[HSE06 hybrid DFT] HfSn3S5Se3 in R3m, no. 160: unit cell volume (hexagonal axes) = 897.0 Å³, number of atoms in the cell = 36
[DFT (PBEsol)] Ba4Ta2O9 in P63/m: unit cell volume = 521.0 Å³, number of formula units Z = 2
[DFT-LDA] CaCdBr4 in C2/m, no. 12: unit cell volume (12 atoms) = 343.3 Å³
[PET-MAD-S 1.6 (machine-learned potential)] TaNbWRu in F-43m, no. 216: unit cell volume (Z = 4) = 261.2 Å³, volume per atom = 16.33 Å³